With r²SCAN+rVV10, we obtain for AlGaCdSe4 (I-4) a bulk modulus K of 41 GPa.
Calculations on K6H2ClF3 (Cm) with DFT (r2SCAN) yield a bulk modulus K of 22 GPa.